First-principles data

Mg5 O6 V1 in No. 12 by MACE-MPA-0 (machine-learned potential) => unit-cell volume (24 atoms) 239.3 Å³
Ta15MnC16 in Im-3m by r²SCAN => unit cell volume 707.2 Å³, number of atoms in the cell 64, volume per atom 11.05 Å³
AuIn2SnP3 in P3m1 by r2SCAN+rVV10 => unit cell volume (7 atoms) 186.5 Å³
gamma-MoC in P-6m2 by MACE-MPA-0 (machine-learned potential) => conventional cell volume 20.56 Å³, number of formula units Z 1